Computed values

With r2SCAN meta-GGA, we obtain for Hf₂CO [R3m, no. 160] a density of 10.46 g/cm³, a mean distance to the nearest neighbour of 2.098 Å, a lattice constant a of 3.518 Å, a lattice constant c of 17.10 Å and a mean distance from the O site to its 4 nearest neighbours of 2.194 Å.
Calculations on NaLaSn₂O₆ [P4/mmm, no. 123] with DFT (PBE) yield a calculated band gap of 1.33 eV.
Calculations on LaRu₃B₂ [P6/mmm, no. 191] with r2SCAN+rVV10 yield a density of states within about 0.4 eV of the Fermi level of 0.692 states/eV per atom.
Calculations on double perovskite Cs₂AgInF₆ with r2SCAN meta-GGA yield a volume of 18.6 Å³ per atom.
Calculations on NbZr₂O₆ [Immm, no. 71] (at 4 GPa) with DFT (PBEsol) yield a lattice constant a of 3.545 Å, a lattice constant b of 4.982 Å, a lattice constant c of 10.63 Å, a density of 6.567 g/cm³ and a mean distance to the nearest neighbour of 2.151 Å.
With DFT (PBE), we obtain for a Zn substitutional on Sn (Zn_Sn) in Mn₂HgSn [Pmmm, no. 47] (1 in every 8 substituted) a density of states within about 0.4 eV of the Fermi level of 0.680 states/eV per atom, a net spin moment of the cell of 0.000 μB and a largest spin moment on one atom of 3.495 μB.
Calculations on Zr2O(PO4)2 [Cmce] with r2SCAN meta-GGA yield a static dielectric constant of 11.0.
Calculations on Rb₂PbO₃ [Cmc2₁, no. 36] with HSE06@PBE yield a calculated band gap of 2.58 eV.
Calculations on a sheet of CdCl2-type CoCl2 [R-3m] (4 layers) with r2SCAN+rVV10 yield a cleavage energy of 0.24 J/m².
With DFT (PBE), we obtain for Mn₂CoZnC [P4/mmm, no. 123] a volume of 11.1 Å³ per atom.
With r2SCAN+D3, we obtain for GdCuS2 [P21/c] a density of 6.38 g/cm³ and an energy above competing phases of -30 meV/atom.
With DFT (PBE), we obtain for MgHfRh₂ [Fm-3m, no. 225] a formation energy of -0.84 eV per atom.
Calculations on Na₂CO₃ [C2/m, no. 12] (under biaxial strain of -1% in the (010) plane) with TPSS yield a calculated band gap of 4.73 eV.
Calculations on Na₂MgSn [P6₃/mmc, no. 194] (-1% axial strain in the [0001] direction) with MACE-MPA-0+D3(BJ) (machine-learned potential) yield an energy relative to the unstrained cell of 0.359 meV/atom and a uniaxial stress, positive in tension of -0.446 GPa.
With r2SCAN+rVV10, we obtain for CsPd₂Bi₄ [P4/mmm, no. 123] a formation energy of -0.23 eV per atom.
Calculations on InBSbP [P3m1] with PET-OMAD-S (machine-learned potential) yield a lowest optical phonon at the zone centre (negative if imaginary) of 23.61 cm⁻¹.
Calculations on RhPtTi₂ [P4/mmm, no. 123] (in the RhPtAl₂ lattice) with r2SCAN meta-GGA yield a density of states within about 0.2 eV of the Fermi level of 1.237 states/eV per atom and a mean Fermi velocity of 3.582 10⁵ m/s.
Calculations on ordered BiTe₀.₅Se₀.₅ [P3m1, no. 156] with r2SCAN+rVV10 yield a density of 7.99 g/cm³, an energy above competing phases of 4 meV/atom, a cohesive energy of 2.88 eV/atom and a states at Fermi level of 0.035 per eV per atom.
With DFT (PBE), we obtain for ordered Na₀.₅Li₀.₅Br [P4/mmm, no. 123] a volume of 24.5 Å³ per atom.
With r2SCAN meta-GGA, we obtain for 8H-SiC (initial structure: P63mc, variant 2) a calculated band gap of 2.16 eV. As measured, SiC (P63mc) has a band gap of 2.86 eV (8H, indirect, exciton gap).
With DFT (PBEsol), we obtain for YScN₂ [P3m1, no. 156] a formation energy of -1.79 eV per atom.
Calculations on KICl [I4/mmm, no. 139] with r2SCAN+rVV10 yield a lowest optical vibration at Γ of 33 cm⁻¹ and a highest vibration at Γ, with the longitudinal shift of 208 cm⁻¹.
Calculations on ZrO₂ [P4₂/nmc, no. 137] (+2% axial strain in the [110] direction) with DFT (PBEsol) yield a mean transverse strain of -0.370 %.
Calculations on the diamond C(111) surface with 2/3 ML H and 1/3 ML OH at a strain of +1.2% with LDA (remark: counted from the hydrogen-terminated face) yield an added surface stress of -0.133 N/m.
Calculations on Mg₂CdWN₄ [Pmn2₁, no. 31] with r2SCAN meta-GGA yield a net magnetic moment of 0.00 μB per atom.
Calculations on CsCl-type CsBr [Pm-3m, no. 221] with r2SCAN+D3(BJ) yield a volume of 39.4 Å³ per atom.
With PET-OMat, Reuss's bound at 300 K (on a structure that the potential relaxed and DFT didn't), we obtain for Rb₂KVF₆ [I4/m, no. 87] a Reuss bulk modulus at 300 K by a learned potential of 28 GPa.
Calculations on SrLuF₅ [C2/c, no. 15] with DFT (PBE) yield a volume of 13.8 Å³ per atom.
With r2SCAN meta-GGA, we obtain for Ca5Si2N6 [C2/m] a density of 3.06 g/cm³, an energy above competing phases of 18 meV/atom and a cohesive energy of 5.06 eV/atom.
Calculations on LaPd2Ga3 [P6/mmm] with r2SCAN+rVV10 yield a density of 8.57 g/cm³, an energy above competing phases of 17 meV/atom, a cohesive energy of 4.51 eV/atom and a states at Fermi level of 0.37 per eV per atom.
With r2SCAN+rVV10, we obtain for Y₄C₂SeI₂ [P-3m1, no. 164] a formation energy of -1.30 eV per atom.
With r2SCAN meta-GGA, we obtain for Li₂₅Lu₆Ir₅ [P4/mmm, no. 123] a width of the hyperbolic range of photon energy of 0.00 eV, a chroma C* of 14, a lightness L* of 91, a redness a* of -2, a yellowness b* of 13 and a least plasma energy over polarisations of 3.13 eV.